Computed values

Ca₂AuGa (space group Amm2, orthorhombic) by HSE06 -> density of states within about 0.2 eV of the Fermi level 0.668 states/eV per atom, mean Fermi velocity 5.282 10⁵ m/s
Cs₂LiAsO₄ (space group Cmc2₁, orthorhombic) by r²SCAN -> highest phonon frequency 853 cm-1, highest longitudinal phonon frequency at gamma 852 cm-1, mean phonon frequency 310 cm-1, Debye temperature of the mean phonon frequency 595 K, widest phonon gap 269 cm-1, zero point energy 57.7 meV/atom
CaTiSe₃ (space group Pm3̄m, cubic) by r²SCAN+rVV10 -> density of states within about 0.2 eV of the Fermi level 0.349 states/eV per atom
F-43m BAs(110) on P4/nmm PbClF(001), fit 2 by r²SCAN+rVV10 with HSE06 band edges -> valence offset (film less substrate) 2.57 eV, conduction offset (film less substrate) 0.0364 eV